YAu₃B₂ (yttrium gold boride) (space group P6/mmm, hexagonal)
functional: DFT (LDA)
density of states within about 0.2 eV of the Fermi level: 0.541 states/eV per atom